Calculations on Sr2La2O5 in Cmce, orthorhombic with DFT (r2SCAN) yield a unit cell volume (Z = 4) of 574.2 Å³.

With hybrid DFT (HSE06), we obtain for CuScTe2 in I-42d a unit cell volume (Z = 4) of 492.6 Å³.

Calculations on CaYReH6 in F-43m with DFT (r2SCAN) yield a unit cell volume (Z = 4) of 368.3 Å³.

Calculations on magnesium peroxide in Pbca, orthorhombic with DFT (r2SCAN) yield a unit cell volume of 228.0 Å³, a number of atoms in the cell of 24 and a volume per atom of 9.500 Å³.

Calculations on Ta2Co2AlAs in Fdd2 with DFT (PBEsol) yield a unit cell volume (Z = 8) of 728.9 Å³.

Calculations on Ca4Se3 in R-3m with r²SCAN+D3(BJ) yield a unit cell volume (hexagonal axes) of 599.1 Å³, a number of atoms in the cell of 21 and a volume per atom of 28.53 Å³.

Calculations on PtSSe in R-3m, rhombohedral with r²SCAN+D3(BJ) yield a unit cell volume (hexagonal axes, 18 atoms) of 364.3 Å³ and a volume per atom of 20.24 Å³.

Calculations on vacancy-ordered double perovskite cesium hexachlorostannate with PET-OMAD-S (machine-learned potential) yield a unit cell volume of 1108 Å³ and a number of formula units Z of 4.

With SevenNet-0+D3(BJ) (machine-learned potential), we obtain for rutile tin dioxide a unit cell volume of 74.33 Å³, a number of formula units Z of 2 and a volume per atom of 12.39 Å³.

With DFT (r2SCAN), we obtain for NbFe4Au in F-43m, cubic a unit cell volume of 324.2 Å³ and a number of atoms in the cell of 24.

Calculations on CaMgNi3O8 in Cm, monoclinic with DFT (PBEsol) yield a unit cell volume of 269.0 Å³ and a number of atoms in the cell of 26.

Calculations on Y2NiZnSi2 in Pmm2, orthorhombic with DFT (PBEsol) yield a unit cell volume (Z = 1) of 110.3 Å³.

With DFT (r2SCAN), we obtain for BaGe2O4 in P2_12_12_1, orthorhombic a unit cell volume of 489.2 Å³ and a number of atoms in the cell of 28.

Calculations on Ta2S5 in Pmm2, orthorhombic with DFT (PBE) yield a unit cell volume of 320.3 Å³, a number of formula units Z of 2 and a volume per atom of 22.88 Å³.

With rVV10, we obtain for rock-salt AgBr in Fm-3m a unit cell volume (Z = 4) of 199.4 Å³ and a volume per atom of 24.93 Å³.

With DFT (r2SCAN), we obtain for Sc3Cu4Ge4 in Immm, orthorhombic a unit cell volume (22 atoms) of 346.1 Å³.